[r2SCAN] Ti3CoZn (P21/m): Fermi-level DOS projected onto Ti 3d orbitals (per eV per Ti atom) = 0.75, Fermi-level DOS projected onto Co 3d orbitals (per eV per Co atom) = 0.32, Fermi-level DOS projected onto Zn 3d orbitals (per eV per Zn atom) = 0.010
[HSE06] amorphous O₆₀Al₄₀, B_Al (remark: this method failed its lab check; a learned potential made the glass; the carrier often lies away from the defect): σ of ε(+1/0) − E_VBM over sites = 0.34 eV
[r2SCAN] hexagonal TaMnP (tantalum manganese phosphide) (P-62m, #189): plasma frequency = 2.51 eV, rms Fermi velocity ⟨v_F²⟩^(1/2) = 2.78 ×10⁵ m/s, λ × ρ0 = 23.2 ×10⁻¹⁶ Ω m², lowest Drude plasma frequency = 2.25 eV, maximum plasma frequency = 2.96 eV, ρλ product along the best axis = 17.8 ×10⁻¹⁶ Ω m²
[PET-OMat-S (machine-learned potential)] tetragonal Cu₅SnSi (copper tin silicide) (P4/mmm, #123): incompressibility = 112 GPa
[r2SCAN] Pr3RuO7 (Amm2) (remark: without LO-TO splitting): highest-frequency Γ mode without LO–TO splitting = 719 cm⁻¹
[r2SCAN] trigonal LaScPt₂Si₂ (lanthanum scandium platinum silicide) (P-3m1, #164): plasma frequency = 4.21 eV, rms Fermi velocity ⟨v_F²⟩^(1/2) = 6.23 ×10⁵ m/s, λ × ρ0 = 18.5 ×10⁻¹⁶ Ω m², lowest Drude plasma frequency = 3.69 eV, maximum plasma frequency = 4.45 eV, ρλ product along the best axis = 18.1 ×10⁻¹⁶ Ω m²
[EAM (force field)] monoclinic intermetallic Ni₂AgCu₂Al₅ (C2/m, #12), ε_biax = +1.2% in the (010) plane (remark: doubtful: it relaxed to a cell whose proportions differ from the given one's by over 8%): strain energy per atom = 1.239 meV atom⁻¹, average in-plane stress (σxx + σyy)/2 (tensile > 0) = 0.988 GPa
[r2SCAN+rVV10] triclinic Re₄O₉Cl₈ (P-1, #2): computed lowest direct bandgap including spin-orbit interaction = 1.10 eV